Task: estimate the r2SCAN+U+rVV10 result for NiSnO3 (space group Pmn21).
Answer: cell volume V (Z = 12) 655.8 Å³

Task: estimate the SevenNet-l3i5 (machine-learned potential) result for ZrWAl6 (space group P4/mmm, tetragonal).
Answer: cell volume V (8 atoms) 129.3 Å³

Task: estimate the PBE+U result for AgFe6VO12 (space group P-1, triclinic).
Answer: cell volume V 211.8 Å³ and number of atoms in the cell 20

Q: What does GGA-PBE give for Na2B2F7(BF4) (space group C2, monoclinic)?
A: The cell volume V (Z = 2) is 615.0 Å³.

Q: What does r²SCAN give for GdAu2Ge2 (space group I4/mmm, tetragonal)?
A: The cell volume V (10 atoms) is 199.6 Å³.

Q: What does PET-OMat-S (machine-learned potential) give for NiAl2 (space group Fm-3m, cubic)?
A: The cell volume V (12 atoms) is 182.9 Å³ and the volume per atom is 15.24 Å³.

Q: What does vdW-DF-C09 give for Sr2TiSnO6 (space group Fm-3m, cubic)?
A: The cell volume V (Z = 4) is 510.0 Å³.

Q: What does HSE give for Li23N8H (space group Pmn21, orthorhombic)?
A: The cell volume V is 537.6 Å³ and the number of formula units Z is 2.

Q: What does r²SCAN give for SrMg2Sn2O7 (space group I4/mmm, tetragonal)?
A: The cell volume V is 289.2 Å³, the number of formula units Z is 2 and the volume per atom is 12.05 Å³.

Q: What does GGA-PBEsol give for CsSr2O6I (space group R-3, rhombohedral)?
A: The cell volume V (hexagonal axes) is 529.2 Å³ and the number of atoms in the cell is 30.

Task: estimate the r²SCAN result for ScMg2Si2 (space group P4/mbm, tetragonal).
Answer: cell volume V 378.2 Å³, number of formula units Z 4 and volume per atom 18.91 Å³

Task: estimate the PET-MAD-S 1.6 (machine-learned potential) result for SrIrSi2Ge (space group Fmm2, orthorhombic).
Answer: cell volume V (Z = 4) 379.0 Å³